Computed values

TM run on Ag₂CdSe₂SiTe₂ (space group Pc) (remark: doubtful: it includes the strain energy of another functional's geometry) finished: configurational energy (Fmm2 ordering taken as zero) = -7.992 meV per atom